Ba8Au5 (No. 12)
functional: r2SCAN
remark: the magnetic order is undecided
net moment per formula unit: 0.31 μB

Ca3CdSe4 (No. 221)
functional: r2SCAN+rVV10
net moment per formula unit: 0.00 μB

LuAcO3 (Imma)
functional: HSE06
net moment per formula unit: 0.00 μB

Pr2Co2Al (Immm)
functional: r2SCAN
remark: 4f moments left out
net moment per formula unit: 2.36 μB

cubic BaTiO3 (Pm-3m)
functional: r2SCAN0
net moment per formula unit: 0.00 μB

ZrNi4In (F-43m)
functional: r2SCAN
net moment per formula unit: 0.23 μB

GeNBr (No. 29)
functional: r2SCAN+rVV10
net moment per formula unit: 0.00 μB

cubic LaTiO3 (No. 221)
functional: r2SCAN+U
net moment per formula unit: 0.93 μB

YMg4Pd (No. 51)
functional: MS2
net moment per formula unit: 0.00 μB

Y4CN2 (No. 166)
functional: r2SCAN+rVV10
net moment per formula unit: 0.00 μB

Fe4Rh3Pt (No. 51)
functional: r2SCAN
net moment per formula unit: 16.6 μB

KTiF2BrCl (No. 139)
functional: PBEsol
remark: another spin order may be lower
net moment per formula unit: 1.00 μB

AcCdInO4 (No. 62)
functional: r2SCAN
net moment per formula unit: 0.00 μB

Li2Mg3Si2 (No. 160)
functional: r2SCANh
net moment per formula unit: 0.00 μB

Zr2CdTl (Cmmm)
functional: r2SCAN
net moment per formula unit: 0.00 μB

NaGaTe2 (No. 140)
functional: r2SCAN
net moment per formula unit: 0.00 μB

GdIr2 (Fd-3m)
functional: rVV10
net moment per formula unit: 7.0 μB

CdCl2-type CoCl2 (R-3m)
functional: HSE06+D3
remark: D3 may have made this false; in its own antiferromagnetic order
net moment per formula unit: 0.00 μB

Rb2OsF6 (Fm-3m)
functional: r2SCAN+D3(BJ)-ATM
remark: another spin order may be lower
net moment per formula unit: 2.00 μB

HfZrIrCo (No. 216)
functional: WC
remark: not the ground state
net moment per formula unit: 1.23 μB

Pt2SnBi (No. 187)
functional: r2SCAN
net moment per formula unit: 0.00 μB

FePdPt2 (P4/mmm)
functional: LDA
remark: other calculations of this phase find no net moment
net moment per formula unit: 4.15 μB

Mg2SnO4 (No. 62)
functional: r2SCAN
net moment per formula unit: 0.00 μB

Fe4PdAl5 (No. 123)
functional: PBEsol
remark: other calculations of this phase find no net moment
net moment per formula unit: 2.00 μB

Mo3CrFe6Ge2 (No. 156)
functional: r2SCAN
net moment per formula unit: 16.03 μB

Sc2InS4 (No. 227)
functional: r2SCANh
net moment per formula unit: 0.00 μB

YZrMnB6 (Pbam)
functional: r2SCAN
net moment per formula unit: 0.00 μB

VBAsO (No. 129)
functional: MS2
remark: other calculations of this phase find no net moment
net moment per formula unit: 2.63 μB

Nd4Zn12PbSnGe4 (No. 6)
functional: r2SCAN
remark: 4f moments left out
net moment per formula unit: 0.00 μB

Ag4Au5Mn (P2/m)
functional: WC
remark: not the ground state
net moment per formula unit: 4.21 μB

EuGeSi (I41md)
functional: r2SCAN
net moment per formula unit: 0.00 μB

half-Heusler GdPtBi
functional: PW91+U
remark: other calculations of this phase find no net moment
net moment per formula unit: 7.01 μB